- P2/c NiWO4(120) on Pna21 ZnSiN2(010): r2SCAN+rVV10 with HSE06 band edges valence-band offset (NiWO₄ minus ZnSiN₂) -0.68 eV, conduction-band offset (NiWO₄ minus ZnSiN₂) -1.67 eV
- BiCuS₂ (001) [Pnma]/Cu₂ZnGeTe₄ (100) [I-4] heterojunction: r2SCAN+rVV10 with HSE06 band edges valence-band offset (BiCuS₂ minus Cu₂ZnGeTe₄) -1.07 eV, conduction-band offset (BiCuS₂ minus Cu₂ZnGeTe₄) -0.259 eV
- TaON (100) [P2₁/c]/SiO₂ (001) [P4₁2₁2] heterojunction: r2SCAN+rVV10 with HSE06 band edges valence-band offset (TaON minus SiO₂) 1.77 eV, conduction-band offset (TaON minus SiO₂) -2.71 eV
- P-3m1 AgScSe2(10-12) on P21/m HfS3(001): r2SCAN+rVV10 with HSE06 band edges valence-band offset (AgScSe₂ minus HfS₃) 1.76 eV, conduction-band offset (AgScSe₂ minus HfS₃) 1.17 eV